DFT results

Compound & Symmetry & Method & Bulk modulus B [GPa] \\
\hline
Ni2Si4O11 & P1 & r²SCAN+U & 33 \\
Ca7Ge2Bi2 & R-3m & r2SCAN meta-GGA & 34 \\
Zn2TeSe & P3m1 & r²SCAN+rVV10 & 58 \\
LaMg2PtIn intermetallic & I4mm & r2SCAN meta-GGA & 64 \\